Calculated properties

| formula | symmetry | method | phonon energy below which half of the resistivity at 77 K lies [meV] |
|---|---|---|---|
| La3InGa2 | P4/mmm | DFT-r2SCAN | 5.6 |
| cubic Au3TiTe4 | P-43m | DFT-r2SCAN | 5.2 |
| Mo2C | R-3m | DFT-r2SCAN | 21 |
| orthorhombic La3SnTe2 | Immm | PBEsol+SOC | 13 |
| tetragonal La2MgCu2 | P4/mbm | DFT-r2SCAN | 8.3 |
| orthorhombic Sc3RhGaAl2Ge2 | Amm2 | DFT-r2SCAN | 19 |